Calculations on Ba1 Bi1 Rb1 [P63/mmc] with r²SCAN+rVV10 yield a ρ_calc of 5.77 g/cc and an energy of cohesion of 2.80 eV/atom.